{"formula": "rhombohedral V₂Hf₂C₃", "sg": "#160", "xc": "PBEsol+DMFT", "largest lasting magnetic moment of any d shell in the paramagnetic regime [μ_B]": 0.335, "largest unscreened (instantaneous) d-shell local moment [μ_B]": 1.814, "QP mass enhancement": 1.218}
{"formula": "monoclinic tritin octafluoride", "sg": "#14", "xc": "r²SCAN and r²SCAN+rVV10", "maximum polar LO phonon wavenumber [cm^-1]": 605}
{"formula": "tetragonal Ba₃Mn₂S₇", "sg": "#139", "xc": "r²SCAN", "atomic volume [Å³/atom]": 23.7}
{"formula": "CdₓZn₁₋ₓS (x = 0.5)", "sg": "#186", "case": "random alloy", "xc": "r²SCAN+rVV10", "formation energy from the elements [eV/atom]": -0.86}